{"formula": "tavorite-type Fe(SO4)(OH)", "xc": "r2SCAN+U", "unit cell volume [Å³]": 351.0, "number of formula units Z": 4, "volume per atom [Å³]": 10.97}
{"formula": "LiGaSSe", "sg": "No. 156", "xc": "PBE+D3(BJ)", "unit cell volume (Z = 2) [Å³]": 161.3, "volume per atom [Å³]": 20.16}
{"formula": "cubic NaNbO3", "xc": "PET-OMat-S (machine-learned potential)", "unit cell volume [Å³]": 64.37, "number of formula units Z": 1}
{"formula": "intermetallic Ag6Cu", "sg": "No. 148", "xc": "AM05", "unit cell volume (hexagonal axes, 21 atoms) [Å³]": 335.1}